DFT results

Sc3CuO (Cmcm)
functional: anisotropic Eliashberg theory in r2SCAN
superconducting temperature by anisotropic Eliashberg theory in r2SCAN, with any correction for spin-orbit coupling: 1.9 K